Computed values

La2GaN3(10-1) surface [C2/c], top layer LaGa, then LaN2
functional: DFT-r2SCAN
surface energy γ: 1.02 J/m2

LiNbO3-type ZnSnO3(01-12) surface
functional: DFT-PBEsol
remark: may be polar
surface energy γ: 1.42 J/m2

Li15Mn4O(PO4)3P4(11-7) surface [P2]
functional: DFT-r2SCAN
remark: perhaps lowered by a distortion
surface energy γ: 0.83 J/m2

Nb7B4C4(011) surface [Immm], top layer B, then B and Nb
functional: DFT-r2SCAN
surface energy γ: 3.40 J/m2

HfTiO4 [P2/c], (021) surface
functional: r2SCAN+U
surface energy γ: 1.41 J/m2

D0a Cu3Al(021) surface
functional: DFT-r2SCAN
surface energy γ: 1.48 J/m2

CrFe5Ni6(100) surface [C2/m], 18.2-Å-thick slab
functional: PET-OMat-S (machine-learned potential)
surface energy γ: 2.15 J/m2

Ti3CuO(010) surface [Cmcm]
functional: DFT-r2SCAN
surface energy γ: 2.03 J/m2

Cu2GeSe4 [I-42m], (101) surface
functional: r2SCAN+rVV10
surface energy γ: 0.48 J/m2

Cu4FeSe4(112) surface [I-42m]
functional: DFT-r2SCAN
surface energy γ: 0.40 J/m2

AgCu3In(001) surface [P-1], 18.2-Å-thick slab
functional: PET-OMat-S (machine-learned potential)
surface energy γ: 0.85 J/m2

Sc2S3 [C2/m], (100) surface
functional: DFT-r2SCAN
surface energy γ: 0.37 J/m2

Sr6Al7O16(110) surface [I-43d], top layer a half-occupied layer of Al2O4, then Al, O, SrO2, AlO, Sr, 2 O, Sr2Al, 2 O, Sr, AlO, SrO2, O, Al and Al2O4
functional: DFT-r2SCAN
surface energy γ: 1.27 J/m2

La2MgAl3(11-23) surface [R-3m]
functional: r2SCAN+rVV10
surface energy γ: 1.21 J/m2

Nb2AsO6F(103) surface [Imma]
functional: DFT-r2SCAN
remark: perhaps lowered by a distortion
surface energy γ: 0.14 J/m2

Ir2Pt3P10(001) surface [P2_1/c]
functional: DFT-r2SCAN
surface energy γ: 1.75 J/m2

Cu2NiSi(112) surface [I-4m2], NM calculation
functional: DFT-r2SCAN
surface energy γ: 1.43 J/m2

PbAlO(BO3) [Pnma], (101) surface plane
functional: DFT-r2SCAN
surface energy γ: 0.78 J/m2

SrAlIO6(10-10) surface [P-31c]
functional: DFT-r2SCAN
surface energy γ: 1.16 J/m2

Hf2TaRu(110) surface [P4/mmm], 11.3-Å-thick slab
functional: DFT-HSE06
remark: doubtful: it includes the strain energy of another functional's geometry
surface energy γ: 2.17 J/m2

LuBi3Cu4W8O32(100) surface [P-1]
functional: DFT-r2SCAN
surface energy γ: 0.53 J/m2

Zr4PtSi(101) surface [P4/mcc], 6.2-Å-thick slab
functional: PET-MAD-S 1.6 (machine-learned potential)
surface energy γ: 1.89 J/m2

NaY2F7(0001) surface [R-3m]
functional: DFT-r2SCAN
surface energy γ: 0.49 J/m2

ZrAgZn [P63/mmc], (21-30) surface
functional: DFT-r2SCAN
surface energy γ: 1.72 J/m2

ScTi2N2(40-1) surface [C2/m]
functional: DFT-r2SCAN
surface energy γ: 1.95 J/m2

CoTa2O7(101) surface [I-4m2]
functional: DFT-r2SCAN
surface energy γ: 0.89 J/m2

InBr2 [Pnna], (001) surface, 10.3 Å film
functional: DFT-PBEsol
surface energy γ: 0.04 J/m2

NaSnCl3 [R3c], (10-14) surface
functional: DFT-r2SCAN
surface energy γ: 0.16 J/m2

MgAg2TiSe4 [I-4], (100) surface, 8.9 Å film
functional: DFT-PBEsol
surface energy γ: 0.32 J/m2

La5Si3(001) surface [I4/mcm], top layer a half-occupied layer of Si, then 2 La
functional: DFT-r2SCAN
surface energy γ: 0.75 J/m2

IrN2(010) surface [P2_1/c], 7.3-Å-thick slab
functional: DFT-r2SCAN
surface energy γ: 2.50 J/m2

Y2SiSe(101) surface [I4_1/amd]
functional: r2SCAN+rVV10
surface energy γ: 1.13 J/m2